Q: What does r²SCAN give for BeLuRbF6 [P21/m]?
A: The rms displacement along one axis at 0 K (Rb) is 0.049 Å, the rms displacement along one axis at 0 K (Lu) is 0.030 Å, the rms displacement along one axis at 0 K (Be) is 0.059 Å and the rms displacement along one axis at 0 K (F) is 0.064 Å.